[r2SCAN] Y2SnC (R-3m, No. 166): hull distance = 73 meV atom⁻¹, cohesive energy of the solid = 5.44 eV atom⁻¹, density of states at the Fermi level = 0.27 per eV per atom, γ_band = 2.52 mJ/(mol K²), mass per unit volume = 5.70 g/cc, formation energy per atom including spin-orbit coupling = -0.662 eV atom⁻¹
[r2SCAN] ScPdGa3 (Pm-3m): hull distance = 27 meV atom⁻¹, cohesive energy of the solid = 3.96 eV atom⁻¹, density of states at the Fermi level = 0.41 per eV per atom, γ_band = 4.80 mJ/(mol K²), mass per unit volume = 7.23 g/cc
[r2SCAN] Ti6O2N (P-31m): hull distance = 23 meV atom⁻¹, cohesive energy of the solid = 6.07 eV atom⁻¹, density of states at the Fermi level = 0.67 per eV per atom, γ_band = 14.31 mJ/(mol K²), mass per unit volume = 5.08 g/cc
[r2SCAN] FePt12Sn3 (P4/mmm, No. 123): hull distance = 6 meV atom⁻¹, cohesive energy of the solid = 5.53 eV atom⁻¹, density of states at the Fermi level = 0.37 per eV per atom, γ_band = 14.1 mJ/(mol K²), mass per unit volume = 17.97 g/cc, formation energy per atom including spin-orbit coupling = -0.328 eV atom⁻¹
[r2SCAN] Sc2OsIr (Fm-3m, No. 225): hull distance = 15 meV atom⁻¹, cohesive energy of the solid = 6.60 eV atom⁻¹, density of states at the Fermi level = 0.47 per eV per atom, γ_band = 4.40 mJ/(mol K²), mass per unit volume = 11.92 g/cc, formation energy per atom including spin-orbit coupling = -0.752 eV atom⁻¹
[r2SCAN] CaMg7Cu5 (Imm2, No. 44): hull distance = 50 meV atom⁻¹, cohesive energy of the solid = 2.64 eV atom⁻¹, density of states at the Fermi level = 0.38 per eV per atom, γ_band = 11.7 mJ/(mol K²), mass per unit volume = 3.80 g/cc
[r2SCAN] Ta2V2C3 (C2/m): hull distance = 2 meV atom⁻¹, cohesive energy of the solid = 7.55 eV atom⁻¹, density of states at the Fermi level = 0.50 per eV per atom, γ_band = 8.26 mJ/(mol K²), mass per unit volume = 10.51 g/cc, formation energy per atom including spin-orbit coupling = -0.681 eV atom⁻¹
[r2SCAN] Rh3IrGa4 (P4/mmm, No. 123): hull distance = 0.0 meV atom⁻¹, cohesive energy of the solid = 5.01 eV atom⁻¹, density of states at the Fermi level = 0.37 per eV per atom, γ_band = 7.04 mJ/(mol K²), mass per unit volume = 11.89 g/cc, formation energy per atom including spin-orbit coupling = -0.648 eV atom⁻¹